1. YbNi2P2 [I4/mmm]: r2SCAN G 83.7 GPa, Young's modulus 210 GPa, Poisson's ratio 0.26, density ρ 8.54 g cm⁻³, B 143 GPa, elastic anisotropy (universal index) 0.28